Simulation summary

DFT (PBEsol) predicts that the (211) surface of HfW7 (Im-3m) has a surface energy of 3.6 J/m². optPBE-vdW predicts that a (110)-oriented surface of Zn₂Au₂Mg₃ (Cmmm) (d_slab = 11.9 Å) has a surface energy of 1.0 J/m². r2SCAN meta-GGA predicts that a (10-10)-oriented surface of FeLi₃Si₂O₇ (P6₃) has a surface energy of 1.1 J/m². r2SCAN meta-GGA gives the (100) surface of Sr2Ti2Bi2OF2 (I4/mmm) (8.1 Å film) a surface energy of 0.9 J/m². r2SCAN meta-GGA gives a (0001)-oriented surface of Al₁₂Sr₇RaO₂₄Se₂ (R3m) (remark: may be polar) a surface energy of 1.4 J/m². r2SCAN meta-GGA predicts that the (111) surface of NiRuAl2 (Fm-3m) (no spin) has a surface energy of 2.4 J/m². r2SCAN+U predicts that a (041)-oriented surface of MnBaF₄ (Cmc2₁) has a surface energy of 0.5 J/m². r2SCAN meta-GGA gives a (211)-oriented surface of L21 InAg₂Y a surface energy of 1.2 J/m².